DFT results

NbTi₃O₈ (P6₃mc, no. 186) / SevenNet-l3i5 (machine-learned potential) / conventional cell volume (24 atoms) 292.1 Å³
Ti₅Pt₃ (P4̄m2, no. 115) / EAM (force field) / unit cell volume (8 atoms) 134.1 Å³
Zr₄Ti₄CuAg₃ (I4mm, no. 107) / DFT (PBEsol) / volume of the conventional unit cell 433.8 Å³ / number of atoms in the cell 24
celestine (strontium sulfate) / r²SCANh / unit-cell volume (Z = 4) 306.2 Å³
CsBaSi2NH6F22 (P1) / r2SCAN meta-GGA / volume of the conventional unit cell (33 atoms) 474.2 Å³ / volume per atom 14.37 Å³
Y₂TiSnO₆ (P2₁/m, no. 11) / r²SCAN+rVV10 / volume of the unit cell 280.0 Å³ / number of formula units Z 2
MgSc₃Ir₂ (P4/mmm, no. 123) / SCAN / unit cell volume 114.6 Å³ / number of atoms in the cell 6
elpasolite cesium silver indium chloride / DFT (PBEsol) / volume of the unit cell 1119 Å³ / number of atoms in the cell 40
HfTeF2 (P4/mmm) / DFT (PBEsol) / cell volume V (Z = 1) 92.17 Å³ / volume per atom 23.04 Å³
TiPtSe₃Te (Cm, no. 8) / r²SCAN+D3(BJ) / unit cell volume 280.7 Å³ / number of atoms in the cell 12
SnGe₂Si₅ (P4̄2m, no. 111) / LAK / unit cell volume 185.1 Å³ / number of formula units Z 1
Sr₄MgZnAs₄ (Cm, no. 8) / HSE06 hybrid DFT / unit cell volume 561.4 Å³ / number of formula units Z 2
Co₃PtAl₄ (Im3̄m, no. 229) / EAM (force field) / unit cell volume 213.1 Å³ / number of atoms in the cell 16
InVO4 (Cmcm) / r2SCAN meta-GGA / volume of the conventional unit cell 326.6 Å³ / number of atoms in the cell 24
Ba₅CuZn₄ (P4/mmm, no. 123) / PET-MAD-S 1.6 (machine-learned potential) / volume of the conventional unit cell 329.1 Å³ / number of atoms in the cell 10
Li₅Rh₃O₈ (R3̄m, no. 166) / r2SCAN meta-GGA / cell volume V (hexagonal axes) 434.9 Å³ / number of atoms in the cell 48
MgFe₅O₉ (P1̄, no. 2) / r²SCAN+U / cell volume (Z = 2) 303.0 Å³
NaCl-type strontium selenide / rSCAN / unit cell volume 246.8 Å³ / number of formula units Z 4 / volume per atom 30.86 Å³
ZrVMoSi₆ (P2, no. 3) / MACE-MPA-0 (machine-learned potential) / cell volume (9 atoms) 128.0 Å³
InNbF₈ (P2₁, no. 4) / r²SCAN+rVV10 / cell volume 325.8 Å³ / number of atoms in the cell 20 / volume per atom 16.29 Å³
IrIn₃ (P4₂/mnm, no. 136) / r2SCAN meta-GGA / unit cell volume 359.8 Å³ / number of atoms in the cell 16 / volume per atom 22.49 Å³
CdAlGaS₂Te₂ (C2, no. 5) / DFT (PBEsol) / cell volume V 374.7 Å³ / number of formula units Z 2 / volume per atom 26.76 Å³
Cu₅ZnGa₂ (P4/mmm, no. 123) / r2SCAN meta-GGA / unit cell volume 99.60 Å³ / number of atoms in the cell 8
scotlandite (lead sulfite) / MACE-MPA-0 (machine-learned potential) / conventional cell volume 157.5 Å³ / number of atoms in the cell 10